Computed values

Q: What does r2SCAN+U give for K4Cu4OCl10 (C2/c)?
A: The electrons per atom (filled shells, Cl 3p) is 5.6 and the band centre from the valence band top (filled shells, Cl 3p) is -1.77 eV.

Q: What does DFT-LDA give for AuTa (P4/mmm, #123)?
A: The volume is 16.7 Å³ per atom.

Q: What does r2SCAN meta-GGA give for ZnCdGeSe<sub>4</sub> (I-4, #82)?
A: The lattice constant a is 5.535 Å and the lattice constant c is 11.76 Å.

Task: estimate the MACE-MPA-0 (machine-learned potential) result for ordered Sc<sub>0.5</sub>Al<sub>0.5</sub>YN<sub>2</sub> (P2/m, #10).
Answer: lowest optical phonon at the zone centre (negative if imaginary) -86.01 cm⁻¹

Q: What does PBEsol+DMFT give for GaNi<sub>2</sub>Y (R-3m, #166)?
A: The largest lasting moment of a d shell in the paramagnet is 0.047 μB, the largest instantaneous moment of a d shell is 0.986 μB and the mass enhancement of the quasiparticles is 1.176.

Task: estimate the r2SCAN meta-GGA result for SnAu<sub>8</sub>Sb<sub>6</sub> (P-1, #2).
Answer: states at the Fermi level 0.31 per eV per atom

Q: What does r2SCAN meta-GGA give for PtSbTe (Pmn2<sub>1</sub>, #31)?
A: The lattice constant a is 4.179 Å, the lattice constant b is 5.479 Å, the lattice constant c is 6.575 Å, the density is 9.805 g/cm³ and the mean distance to the nearest neighbour is 2.699 Å.

Task: estimate the r2SCAN+rVV10 result for mercury(I) tungstate (C2/c, #15) (temp. 600 K).
Answer: lattice thermal conductivity (a) 1.2 W/(m K), lattice thermal conductivity (b) 0.61 W/(m K) and lattice thermal conductivity (c) 1.4 W/(m K)

Q: What does r2SCAN meta-GGA give for Li4SrIn8 (I4/mmm)?
A: The states at the Fermi level per eV per atom of its element (Sr 4d) is 0.43, the states at the Fermi level per eV per atom of its element (In 5s) is 0.088 and the states at the Fermi level per eV per atom of its element (In 5p) is 0.33.

Task: estimate the r2SCAN meta-GGA result for AlPdFeHf (F-43m, #216).
Answer: mean Bader charge (Hf) 1.54 e, mean Bader charge (Fe) -0.87 e, mean Bader charge (Pd) -1.84 e and mean Bader charge (Al) 1.16 e

Task: estimate the HSE06 hybrid DFT result for SrNbF7 (P21/m).
Answer: electronic permittivity 2.39, refractive index 1.55, birefringence 0.029, reflectance below the gap 0.046 and electronic polarisability 8.90 Å³ per formula unit

Task: estimate the HSE06+SOC result for free holes in GaSe<sub>2</sub> (P1, #1).
Answer: Seebeck coefficient at 600 K (doping 1e+18 per cm³) 670 μV/K, Seebeck coefficient at 600 K (doping 1e+19 per cm³) 472 μV/K, Seebeck coefficient at 600 K (doping 1e+20 per cm³) 277 μV/K and Seebeck coefficient at 600 K (doping 1e+21 per cm³) 104 μV/K

Task: estimate the r2SCAN+rVV10 with HSE06 band edges result for P4/mcc NbTe4(100) on C2/m Ga2O3(100) (remark: this method failed a lab check: a barrier's change between two metals on one substrate).
Answer: electron barrier 1.29 eV and hole barrier 2.87 eV

Q: What does DFT (PBEsol) give for ordered Hf<sub>1.5</sub>Zr<sub>0.5</sub>BiAs (P3m1, #156)?
A: The elastic constant C33 is 175.8 GPa, the elastic constant C44 is 106.0 GPa, the Poisson's ratio (Hill average) is 0.281, the longitudinal speed of sound in a polycrystal is 4.115 km/s, the transverse speed of sound in a polycrystal is 2.270 km/s and the elastic Debye temperature is 268.8 K.

Task: estimate the DFT (PBEsol) result for AlRuY (P-6m2, #187) (remark: without LO-TO splitting).
Answer: highest zone-center phonon 346 cm⁻¹

Q: What does r2SCAN meta-GGA give for Au2Bi3 (P63/mmc)?
A: The magnetic moment is 0.00 μB per atom.